Computed values

With r2SCAN, we obtain for SrCu2Al2 intermetallic (space group I4/mmm, No. 139) an E_hull of 69 meV atom⁻¹, a crystal binding energy relative to isolated atoms of 3.60 eV/atom, a total DOS at the Fermi energy of 0.49 per eV per atom, a bare electronic specific heat coefficient γ of 5.80 mJ/(mol K²) and a ρ_calc of 4.67 g/cm^3. With r2SCAN, we obtain for NdAgAs2 (neodymium silver arsenide) (space group Pnma, No. 62) an E_hull of 0.0 meV atom⁻¹, a total DOS at the Fermi energy of 0.12 per eV per atom, a bare electronic specific heat coefficient γ of 1.12 mJ/(mol K²) and a ρ_calc of 7.61 g/cm^3. With r2SCAN, we obtain for Zr6MoRu5 intermetallic (space group Cmmm, No. 65) an E_hull of 16 meV atom⁻¹, a crystal binding energy relative to isolated atoms of 6.54 eV/atom, a total DOS at the Fermi energy of 0.38 per eV per atom, a bare electronic specific heat coefficient γ of 10.8 mJ/(mol K²) and a ρ_calc of 9.10 g/cm^3. Calculations on YMnAl5 intermetallic (space group P4/mmm, No. 123) with r2SCAN yield an E_hull of 70 meV atom⁻¹, a crystal binding energy relative to isolated atoms of 3.93 eV/atom, a total DOS at the Fermi energy of 0.43 per eV per atom, a bare electronic specific heat coefficient γ of 7.14 mJ/(mol K²) and a ρ_calc of 3.64 g/cm^3. With r2SCAN+rVV10, we obtain for I1 S8 Ta2 (space group I422, No. 97) an E_hull of 21 meV atom⁻¹, a crystal binding energy relative to isolated atoms of 4.57 eV/atom, a total DOS at the Fermi energy of 0.07 per eV per atom, a bare electronic specific heat coefficient γ of 1.9 mJ/(mol K²), a ρ_calc of 4.79 g/cm^3 and an energy of formation including the spin-orbit interaction of -0.675 eV/atom. Calculations on Ba2Pt4AuGe3 (barium platinum gold germanide) (space group P-4m2, No. 115) with r2SCAN yield an E_hull of 77 meV atom⁻¹, a crystal binding energy relative to isolated atoms of 4.91 eV/atom, a total DOS at the Fermi energy of 0.48 per eV per atom, a bare electronic specific heat coefficient γ of 11.4 mJ/(mol K²), a ρ_calc of 11.44 g/cm^3 and an energy of formation including the spin-orbit interaction of -0.693 eV/atom. Calculations on Ba3LaNb2O9 (space group P-3m1) with r2SCAN yield an E_hull of 34 meV atom⁻¹, a crystal binding energy relative to isolated atoms of 6.43 eV/atom, a total DOS at the Fermi energy of 0.28 per eV per atom, a bare electronic specific heat coefficient γ of 9.8 mJ/(mol K²) and a ρ_calc of 6.25 g/cm^3. Calculations on Nb2Si (niobium silicide) (space group Pnma, No. 62) with r2SCAN yield an E_hull of 10 meV atom⁻¹, a crystal binding energy relative to isolated atoms of 6.49 eV/atom, a total DOS at the Fermi energy of 0.35 per eV per atom, a bare electronic specific heat coefficient γ of 2.49 mJ/(mol K²) and a ρ_calc of 7.18 g/cm^3. Calculations on Sr3ZnSn2 intermetallic (space group Pnma, No. 62) with r2SCAN yield an E_hull of 34 meV atom⁻¹, a crystal binding energy relative to isolated atoms of 2.88 eV/atom, a total DOS at the Fermi energy of 0.37 per eV per atom, a bare electronic specific heat coefficient γ of 5.28 mJ/(mol K²), a ρ_calc of 4.62 g/cm^3 and an energy of formation including the spin-orbit interaction of -0.654 eV/atom. Calculations on Br3 La4 P2 (space group P-3m1, No. 164) with r2SCAN+rVV10 yield an E_hull of 10 meV atom⁻¹, a crystal binding energy relative to isolated atoms of 5.13 eV/atom, a total DOS at the Fermi energy of 0.41 per eV per atom, a bare electronic specific heat coefficient γ of 8.64 mJ/(mol K²) and a ρ_calc of 5.27 g/cm^3. With r2SCAN, we obtain for RhIr6Pt intermetallic (space group P4/mmm, No. 123) an E_hull of 54 meV atom⁻¹, a crystal binding energy relative to isolated atoms of 6.69 eV/atom, a total DOS at the Fermi energy of 1.09 per eV per atom, a bare electronic specific heat coefficient γ of 20.56 mJ/(mol K²), a ρ_calc of 21.11 g/cm^3 and an energy of formation including the spin-orbit interaction of 0.036 eV/atom. Calculations on CePt3Si (cerium platinum silicide) (space group P4mm, No. 99) with r2SCAN yield an E_hull of 0.0 meV atom⁻¹, a crystal binding energy relative to isolated atoms of 6.29 eV/atom, a total DOS at the Fermi energy of 0.83 per eV per atom, a bare electronic specific heat coefficient γ of 9.75 mJ/(mol K²), a ρ_calc of 13.64 g/cm^3 and an energy of formation including the spin-orbit interaction of -1.132 eV/atom. Experiment gives it a Sommerfeld coefficient of 390 mJ/(mol K²) (tetragonal P4mm, approximate, normal state). With r2SCAN+rVV10, we obtain for Fr3Cu2Br7 (francium copper bromide) (space group I4/mmm, No. 139) an E_hull of 32 meV atom⁻¹, a total DOS at the Fermi energy of 0.24 per eV per atom, a bare electronic specific heat coefficient γ of 6.8 mJ/(mol K²), a ρ_calc of 5.85 g/cm^3 and an energy of formation including the spin-orbit interaction of -1.207 eV/atom. With r2SCAN, we obtain for Ca2Mg3Rh2 (space group C2/m) an E_hull of 9 meV atom⁻¹, a crystal binding energy relative to isolated atoms of 3.27 eV/atom, a total DOS at the Fermi energy of 0.48 per eV per atom, a bare electronic specific heat coefficient γ of 7.91 mJ/(mol K²) and a ρ_calc of 3.91 g/cm^3. With r2SCAN, we obtain for TaIrZn2 intermetallic (space group Pmmn, No. 59) an E_hull of 54 meV atom⁻¹, a crystal binding energy relative to isolated atoms of 4.85 eV/atom, a total DOS at the Fermi energy of 0.32 per eV per atom, a bare electronic specific heat coefficient γ of 2.96 mJ/(mol K²), a ρ_calc of 13.7 g/cm^3 and an energy of formation including the spin-orbit interaction of -0.349 eV/atom. With r2SCAN+rVV10, we obtain for Ca3ScTe4 (calcium scandium telluride) (space group Cmmm, No. 65) an E_hull of 53 meV atom⁻¹, a crystal binding energy relative to isolated atoms of 4.34 eV/atom, a total DOS at the Fermi energy of 0.35 per eV per atom, a bare electronic specific heat coefficient γ of 6.56 mJ/(mol K²), a ρ_calc of 4.70 g/cm^3 and an energy of formation including the spin-orbit interaction of -1.723 eV/atom. Calculations on Ho5Co4Si14 (holmium cobalt silicide) (space group P21/c, No. 14) with r2SCAN yield an E_hull of 0.0 meV atom⁻¹, a total DOS at the Fermi energy of 0.29 per eV per atom, a bare electronic specific heat coefficient γ of 15.9 mJ/(mol K²), a ρ_calc of 6.59 g/cm^3 and a non-4f contribution to the total magnetic moment of 1.38 μB per formula unit. With r2SCAN, we obtain for ScHf5Zr3 intermetallic (space group P63/mcm, No. 193) an E_hull of 17 meV atom⁻¹, a crystal binding energy relative to isolated atoms of 5.88 eV/atom, a total DOS at the Fermi energy of 0.55 per eV per atom, a bare electronic specific heat coefficient γ of 11.61 mJ/(mol K²), a ρ_calc of 9.97 g/cm^3 and an energy of formation including the spin-orbit interaction of -0.001 eV/atom. Calculations on Ge1 Ni1 O1 Po1 (space group P4/nmm, No. 129) with r2SCAN+rVV10 yield an E_hull of 421 meV atom⁻¹, a crystal binding energy relative to isolated atoms of 3.97 eV/atom, a total DOS at the Fermi energy of 0.30 per eV per atom, a bare electronic specific heat coefficient γ of 2.80 mJ/(mol K²), a ρ_calc of 7.85 g/cm^3 and an energy of formation including the spin-orbit interaction of -0.374 eV/atom. Calculations on TiNiPt2 intermetallic (space group P4/mmm, No. 123) with r2SCAN yield an E_hull of 0.0 meV atom⁻¹, a crystal binding energy relative to isolated atoms of 6.00 eV/atom, a total DOS at the Fermi energy of 0.15 per eV per atom, a bare electronic specific heat coefficient γ of 1.40 mJ/(mol K²), a ρ_calc of 14.83 g/cm^3 and an energy of formation including the spin-orbit interaction of -0.811 eV/atom. With r2SCAN, we obtain for A15 Nb3Os (space group Pm-3n, No. 223) an E_hull of 0.0 meV atom⁻¹, a crystal binding energy relative to isolated atoms of 7.16 eV/atom, a total DOS at the Fermi energy of 0.65 per eV per atom, a bare electronic specific heat coefficient γ of 6.16 mJ/(mol K²), a ρ_calc of 11.43 g/cm^3 and an energy of formation including the spin-orbit interaction of -0.315 eV/atom. When Nb3Os (Pm-3n) is measured, the density is 11.59 g/cm³. With r2SCAN, we obtain for Sr2MgIn4Al3 (space group P-4m2) an E_hull of 31 meV atom⁻¹, a crystal binding energy relative to isolated atoms of 2.92 eV/atom, a total DOS at the Fermi energy of 0.22 per eV per atom, a bare electronic specific heat coefficient γ of 5.1 mJ/(mol K²) and a ρ_calc of 4.77 g/cm^3. Calculations on Ti2Cu2Zn intermetallic (space group Cmmm, No. 65) with r2SCAN yield an E_hull of 45 meV atom⁻¹, a crystal binding energy relative to isolated atoms of 3.87 eV/atom, a total DOS at the Fermi energy of 0.63 per eV per atom, a bare electronic specific heat coefficient γ of 7.40 mJ/(mol K²) and a ρ_calc of 6.92 g/cm^3. With r2SCAN, we obtain for La3Fe intermetallic (space group P-1, No. 2) an E_hull of 185 meV atom⁻¹, a crystal binding energy relative to isolated atoms of 3.93 eV/atom, a total DOS at the Fermi energy of 0.81 per eV per atom, a bare electronic specific heat coefficient γ of 7.64 mJ/(mol K²) and a ρ_calc of 6.35 g/cm^3. Calculations on Ba3PdIn intermetallic (space group C2/m, No. 12) with r2SCAN yield an E_hull of 78 meV atom⁻¹, a crystal binding energy relative to isolated atoms of 2.95 eV/atom, a total DOS at the Fermi energy of 0.57 per eV per atom, a bare electronic specific heat coefficient γ of 6.75 mJ/(mol K²) and a ρ_calc of 5.11 g/cm^3. With r2SCAN, we obtain for CaRhZn2 intermetallic (space group Cmcm, No. 63) an E_hull of 44 meV atom⁻¹, a crystal binding energy relative to isolated atoms of 3.06 eV/atom, a total DOS at the Fermi energy of 0.38 per eV per atom, a bare electronic specific heat coefficient γ of 3.64 mJ/(mol K²) and a ρ_calc of 6.05 g/cm^3. Calculations on Sc3Pt2Au intermetallic (space group P4/mmm, No. 123) with r2SCAN yield an E_hull of 7 meV atom⁻¹, a crystal binding energy relative to isolated atoms of 5.64 eV/atom, a total DOS at the Fermi energy of 0.57 per eV per atom, a bare electronic specific heat coefficient γ of 8.10 mJ/(mol K²), a ρ_calc of 10.94 g/cm^3 and an energy of formation including the spin-orbit interaction of -1.157 eV/atom. Calculations on KHgSb (space group P63/mmc) with r2SCAN+rVV10 yield an E_hull of 0.0 meV atom⁻¹, a crystal binding energy relative to isolated atoms of 1.93 eV/atom, a total DOS at the Fermi energy of 0.03 per eV per atom, a bare electronic specific heat coefficient γ of 0.21 mJ/(mol K²), a ρ_calc of 5.99 g/cm^3 and an energy of formation including the spin-orbit interaction of -0.474 eV/atom. Calculations on NiAu2 (space group I4/mmm) with r2SCAN yield an E_hull of 77 meV atom⁻¹, a crystal binding energy relative to isolated atoms of 3.76 eV/atom, a total DOS at the Fermi energy of 0.51 per eV per atom, a bare electronic specific heat coefficient γ of 3.63 mJ/(mol K²), a ρ_calc of 16.35 g/cm^3 and an energy of formation including the spin-orbit interaction of 0.064 eV/atom. With r2SCAN, we obtain for Zr6FeTe2 (zirconium iron telluride) (space group P-62m, No. 189) an E_hull of 0.0 meV atom⁻¹, a crystal binding energy relative to isolated atoms of 5.36 eV/atom, a total DOS at the Fermi energy of 0.59 per eV per atom, a bare electronic specific heat coefficient γ of 12.42 mJ/(mol K²), a ρ_calc of 7.42 g/cm^3 and an energy of formation including the spin-orbit interaction of -0.545 eV/atom. With r2SCAN, we obtain for YMg7 intermetallic (space group P-6m2, No. 187) an E_hull of 53 meV atom⁻¹, a crystal binding energy relative to isolated atoms of 2.01 eV/atom, a total DOS at the Fermi energy of 0.56 per eV per atom, a bare electronic specific heat coefficient γ of 10.64 mJ/(mol K²) and a ρ_calc of 2.21 g/cm^3. Calculations on LuMg3Rh4 intermetallic (space group R-3m, No. 166) with r2SCAN yield an E_hull of 0.0 meV atom⁻¹, a crystal binding energy relative to isolated atoms of 4.54 eV/atom, a total DOS at the Fermi energy of 0.46 per eV per atom, a bare electronic specific heat coefficient γ of 8.64 mJ/(mol K²) and a ρ_calc of 8.71 g/cm^3.